[DFT (PBE)] monoclinic AlCuSSe in Cc: volume of the unit cell (Z = 4) = 327.0 Å³
[r²SCAN+rVV10] cubic N₃TaTh: unit cell volume (Z = 1) = 65.75 Å³
[HSE06 hybrid DFT] rhombohedral magnesium gallium hafnium oxide (MgGa₂HfO₆) in R3: unit-cell volume (hexagonal axes, Z = 3) = 314.6 Å³
[PET-OMAD-S (machine-learned potential)] hexagonal titanium niobium aluminum carbide (TiNbAlC) in P6̄m2: volume of the conventional unit cell (Z = 2) = 111.4 Å³, volume per atom = 13.92 Å³
[r2SCAN meta-GGA] Y3RhIr2ZnSn2 in Amm2: volume of the conventional unit cell = 366.7 Å³, number of atoms in the cell = 18
[DFT (PBEsol)] monoclinic sodium lithium hafnium oxide (Na₂Li₂HfO₄) in C2/m: unit-cell volume = 214.3 Å³, number of formula units Z = 2
[r2SCAN meta-GGA] trigonal radium iridium platinum oxide (RaIrPtO₆) in P3̄1m: cell volume V = 285.1 Å³, number of formula units Z = 2, volume per atom = 15.84 Å³
[r2SCAN meta-GGA] tetragonal TiIrCu₂ intermetallic in P4/nmm: unit-cell volume = 213.4 Å³, number of atoms in the cell = 16, volume per atom = 13.34 Å³
[HSEsol] rhombohedral Hg₄S₃Se₂Zn in R3m: cell volume (hexagonal axes) = 752.8 Å³, number of formula units Z = 3
[r2SCAN meta-GGA] tetragonal titanium manganese antimonide (Ti₅MnSb₂) in I4/mcm: unit cell volume (32 atoms) = 565.8 Å³
[DFT (PBE)] KLi5O3 in Pmma: conventional cell volume (18 atoms) = 237.1 Å³
[r2SCAN meta-GGA] InGa2AlP4 in P-42m: volume of the conventional unit cell (8 atoms) = 172.7 Å³
[DFT (PBE)] orthorhombic tungsten molybdenum oxide (WMoO₆) in Cmmm: cell volume V = 732.1 Å³, number of formula units Z = 6
[r2SCAN meta-GGA] tetragonal zirconium copper arsenide (Zr₂CuAs₃) in P4̄m2: cell volume V = 110.8 Å³, number of atoms in the cell = 6
[r2SCAN meta-GGA] pseudobrookite-type Ga₂O₅Ti: volume of the conventional unit cell = 354.8 Å³, number of formula units Z = 4, volume per atom = 11.09 Å³
[r2SCAN meta-GGA] monoclinic rubidium titanium molybdenum oxide (Rb₂TiMo₃O₁₂) in C2: unit-cell volume (36 atoms) = 644.4 Å³
[DFT (PBE)] monoclinic GeNiSiTi in Pm: volume of the conventional unit cell (8 atoms) = 116.5 Å³
[DFT (PBEsol)] Si2CGe in R3m: cell volume (hexagonal axes) = 356.0 Å³, number of atoms in the cell = 24, volume per atom = 14.83 Å³
[HISS] orthorhombic calcium oxide (CaO₂) in Immm: unit cell volume (Z = 2) = 75.61 Å³, volume per atom = 12.60 Å³
[revTPSS] fluorite-type CoSi₂ in Fm3̄m: volume of the conventional unit cell (Z = 4) = 149.2 Å³
[SevenNet-0 (machine-learned potential)] orthorhombic HfScCoNi intermetallic in Amm2: volume of the unit cell (Z = 2) = 129.7 Å³
[PET-OMAD-S+D3(BJ) (machine-learned potential)] monoclinic calcium arsenide (Ca₅As₈) in C2/m: conventional cell volume (26 atoms) = 608.5 Å³
[EAM (force field)] monoclinic Ni₂Cu₅ intermetallic in C2/m: unit cell volume = 163.7 Å³, number of atoms in the cell = 14
[DFT (PBEsol)] monoclinic technetium platinum oxide (TcPtO₄) in P2₁/c: unit cell volume (12 atoms) = 128.9 Å³
[HSE06+D3] C18H14O2Se2 in P-1: cell volume V (Z = 1) = 395.3 Å³, volume per atom = 10.98 Å³
[PET-MAD-S 1.6 (machine-learned potential)] orthorhombic indium aluminum arsenide (In₂AlAs₃) in Cmc2₁: unit cell volume (24 atoms) = 635.1 Å³
[EAM (force field)] tetragonal TaCo₂Ni intermetallic in I4̄m2: cell volume (Z = 2) = 97.49 Å³
[r²SCAN+rVV10] NbNi3 in Pmmn: cell volume (8 atoms) = 95.44 Å³
[rev-vdW-DF2] trigonal As₂K₂S₆Sn in P3̄: cell volume V = 281.4 Å³, number of atoms in the cell = 11
[r²SCAN-L] Sc2MoAl2Ga in C2/m: cell volume (Z = 2) = 212.3 Å³
[HSE06 hybrid DFT] CuCrF6 in P-1: volume of the conventional unit cell = 102.8 Å³, number of formula units Z = 1, volume per atom = 12.85 Å³
[MACE-MPA-0 (machine-learned potential)] InCu3O2 in Pmma: volume of the unit cell (12 atoms) = 186.0 Å³